Calculated properties

At the DFT (PBE) level, the tetragonal CsNi<sub>2</sub>Si<sub>2</sub>(001) surface (I4/mmm) (no spin) shows a WF of 1.23 eV. At the r2SCAN meta-GGA level, the (110) surface of ZrGa2Al (I4/mmm) shows a WF of 4.07 eV. At the DFT (PBEsol) level, the (100) surface of PtPdGeSi (Pmn21) (5.4 Å film) shows a WF of 4.62 eV. According to DFT (PBE), the cubic ZrCd<sub>3</sub>(111) surface (Pm-3m) has a WF of 3.88 eV. At the DFT (PBEsol) level, the monoclinic Ni<sub>3</sub>In<sub>2</sub>Bi<sub>2</sub>(001) surface (C2/m) (10.2 Å film) shows a WF of 4.27 eV. According to DFT (PBE), the cubic LiMg<sub>2</sub>Si(311) surface (Fm-3m) has a WF of 3.31 eV. At the DFT (PBE) level, the NiAs-type platinum monobismuthide(11-20) surface shows a WF of 4.29 eV. At the DFT-LDA level, the trigonal PdCo<sub>2</sub>Si<sub>6</sub>(10-11) surface (P-3m1) (9.3 Å film) shows a WF of 5.25 eV. At the DFT (PBEsol) level, the (110) surface of TiTaC (Imma) (8.7 Å film) shows a WF of 4.09 eV. According to DFT (PBE), the orthorhombic CaAu(101) surface (Pnma) has a WF of 2.59 eV. According to DFT (PBE), the (010) surface of La2Os (Pnnm) has a WF of 2.36 eV. At the PBE+D3(BJ) level, an ultrathin sheet of molybdenum rhenium sulfide Mo2ReS6 (Cm) (1L) shows a WF of 4.23 eV. According to r2SCAN+rVV10, the (111) surface of Hf2RePd (Fm-3m) has a WF of 3.83 eV. At the DFT-LDA level, the tetragonal CaCu<sub>2</sub>Si<sub>2</sub>(100) surface (I4/mmm) (4.1 Å film) shows a WF of 4.00 eV. According to r2SCAN+rVV10, the tetragonal Th<sub>2</sub>SbN<sub>2</sub>(001) surface (I4/mmm) has a WF of 5.23 eV. According to r2SCAN meta-GGA, the (110) surface of zinc-blende FeN (F-43m) (10.3 Å film) (remark: doubtful) has a WF of 4.89 eV. At the DFT-LDA level, the hexagonal Mn<sub>3</sub>Sn(0001) surface (P6<sub>3</sub>/mmc) (6.5 Å film) shows a WF of 4.50 eV. According to DFT (PBEsol), the (001) surface plane of cubic nickel monosulfide (NiS) (Fm-3m) (4.7 Å film) has a WF of 5.13 eV. At the r2SCAN meta-GGA level, the orthorhombic Ti<sub>2</sub>ZnSn(110) surface (Pmmm) (11.8 Å film) shows a WF of 4.24 eV. At the DFT (PBE) level, the (102) surface of KCu4S3 (P4/mmm) shows a WF of 4.57 eV. According to DFT (PBE), the trigonal SnPb<sub>3</sub>C<sub>2</sub>Ge<sub>2</sub>(11-20) surface (P3m1) (10.3 Å film) has a WF of 4.27 eV. According to r2SCAN meta-GGA, the (112) surface of Pt5AlP (P4/mmm) has a WF of 5.32 eV. According to RPBE, the tetragonal IrPdGe(100) surface (P4/nmm) (3.8 Å film) has a WF of 4.69 eV. According to DFT (PBEsol), the tetragonal RuNiAl<sub>2</sub>(110) surface (P4/mmm) (6.3 Å film) has a WF of 4.86 eV.